Calculated properties

NiMgSrGe2 in I-4m2 | r²SCAN | reflectance (450 nm) 48 % | reflectance (550 nm) 51 % | reflectance (633 nm) 42 % | reflectance (650 nm) 42 %